DFT results

Q: What does r2SCAN meta-GGA give for Rb3Lu2(AsO4)3 (C2/c) (remark: without LO-TO splitting)?
A: The top optical phonon is 923 cm⁻¹.

Task: estimate the r2SCAN+rVV10 result for sodium orthophosphate (C2).
Answer: density 2.66 g/cm³ and cohesive energy 4.65 eV/atom
In the lab, Na3PO4 (P-421c) shows a cohesive energy of 3550.7 kJ/mol (enthalpy of atomisation at 298.15 K).

Q: What does r2SCAN meta-GGA give for Ba2AgWO6 (I4/m)?
A: The volume is 14.6 Å³ per atom.

Task: estimate the r2SCAN+rVV10 result for Mn2IBr2F (Cm).
Answer: volume 24.0 Å³ per atom

Task: estimate the DFT (PBE) result for MgZnO2 (P3m1) (+1.5% biaxial strain in the (0001) plane).
Answer: static permittivity 8.2

Q: What does GW (G0W0@r2SCAN) give for AlTaO4 (Pbcn)?
A: The theoretical band gap is 5.49 eV.

Q: What does r2SCAN0 give for beta2-Na2ThF6?
A: The net moment is 0.00 μB per atom.

Task: estimate the r2SCAN meta-GGA result for SrIrP (P213).
Answer: net moment 0.00 μB per atom